Task: estimate the r²SCAN+rVV10 result for amorphous In54Sn37Ga9 oxide (remark: a learned potential made the glass).
Answer: material density 6.597 g/cm³, elastic modulus 112.055 GPa, average cation coordination number 5.675, mean bond distance 2.105 Å and formation energy E_f -1.787 eV atom⁻¹

Q: What does DFT (PBEsol) give for Rb2YSbTe4 (space group P2/m, monoclinic) (at the lattice parameters of K2YSbTe4)?
A: The min. optical phonon freq. at Γ (imag. as negative) is 36.68 cm^-1, the one-third of the trace of the high-frequency dielectric tensor is 9.487 and the n_avg (long-wavelength limit, mean over directions) is 3.080.

Q: What does r²SCAN with spin–orbit coupling give for p-type carriers in yttrium monosilicate (space group P21/c, monoclinic)?
A: The max. power factor/τ (T = 300 K) is 11 ×10¹⁰ W/(m K² s), the max. power factor/τ (T = 600 K) is 11 ×10¹⁰ W/(m K² s) and the max. power factor/τ (T = 900 K) is 10 ×10¹⁰ W/(m K² s).

Task: estimate the r2SCAN meta-GGA result for Mn2Ru3Ga (space group Cmmm, orthorhombic).
Answer: fractional change in magnetic moment per fractional change in volume 0.98 and bulk modulus of elasticity 213 GPa

Task: estimate the r²SCAN+rVV10 result for P-3m1 Ag2F(10-10) on P63mc InN(11-20) (remark: this method failed a lab check: work of separation).
Answer: ideal work of separation 1.74 J m-2

Q: What does r²SCAN+U give for Sr2Pb2CuFeO6 (space group Pnc2, orthorhombic)?
A: The incompressibility is 84 GPa.

Task: estimate the r²SCAN+rVV10 result for BaPu2Cl8 (space group P-1, triclinic).
Answer: electron DOS effective mass 14 mₑ, conduction-band effective DOS at 300 K 1.3e+21 cm^-3, energy of the next same-spin conduction band above the lowest conduction band 0.01 eV, energy separation to the opposite-spin conduction band minimum 1.60 eV, hole effective mass mh* 47 mₑ and m*_DOS,h 14 mₑ

Q: What does SOGGA give for a neutral vanadium self-interstitial in Ba3Hf2VO9 (space group P-3m1, trigonal) (30-atom cell, chemical potentials of the pure elements) (remark: doubtful: it includes the strain energy of another functional's geometry)?
A: The formation energy is 3.85 eV.